When Heusler ScPd2Sn (space group No. 225) is calculated with LDA, the lowest zone-centre optic mode frequency (negative when imaginary) is 80.26 cm-1. When Ti2CuAl (space group No. 139) is calculated with EAM (force field), the lowest zone-centre optic mode frequency (negative when imaginary) is 159.8 cm-1. When InAlN2 (space group No. 156) ([0001] axis strained uniaxially by -1.5%) is calculated with PBEsol, the lowest zone-centre optic mode frequency (negative when imaginary) is 143.6 cm-1. When Ca2PI (space group R-3m) (at 8 GPa) is calculated with PBEsol, the lowest zone-centre optic mode frequency (negative when imaginary) is 114.5 cm-1, the mean κ_lat (T = 300 K) is 6.998 W/(m·K), the lattice thermal conductivity perpendicular to the c axis at 300 K is 7.216 W/(m·K), the c-axis κ_lat at 300 K is 6.563 W/(m·K) and the orientation-averaged phonon thermal conductivity at 300 K for isotopically pure material is 7.022 W/(m·K). We ran PBE on BaCaSi4 (space group P-3m1) and found that its lowest zone-centre optic mode frequency (negative when imaginary) is 93.76 cm-1. When MgGeN2 (space group No. 122) is calculated with PBEsol, the lowest zone-centre optic mode frequency (negative when imaginary) is 249.5 cm-1, the average electronic part of the relative permittivity is 5.098, the mean κ_lat (T = 300 K) is 59.74 W/(m·K), the lattice thermal conductivity perpendicular to the c axis at 300 K is 58.48 W/(m·K), the c-axis κ_lat at 300 K is 62.27 W/(m·K) and the orientation-averaged phonon thermal conductivity at 300 K for isotopically pure material is 66.13 W/(m·K). We ran PBEsol on Li2O (space group No. 225) ((111) biaxial strain, ε = +1.2%) and found that its lowest zone-centre optic mode frequency (negative when imaginary) is 426.6 cm-1. We ran r2SCAN on Hf2CP (space group No. 164) and found that its lowest zone-centre optic mode frequency (negative when imaginary) is 126.2 cm-1. We ran PET-OMAD-S (machine-learned potential) on SrZnSbF (space group P4/nmm) and found that its lowest zone-centre optic mode frequency (negative when imaginary) is 52.96 cm-1. We ran SevenNet-0 (machine-learned potential) on Nb2TiC3 (space group No. 164) and found that its lowest zone-centre optic mode frequency (negative when imaginary) is 99.25 cm-1. We ran PBE+D3(BJ) on fluorite-type SrCl2 (space group Fm-3m) and found that its lowest zone-centre optic mode frequency (negative when imaginary) is 138.9 cm-1. When zinc-blende AlP (space group F-43m) (+1.6% biaxial strain in the (110) plane, other dimensions held) is calculated with GFN1-xTB (tight binding), the lowest zone-centre optic mode frequency (negative when imaginary) is 343.9 cm-1.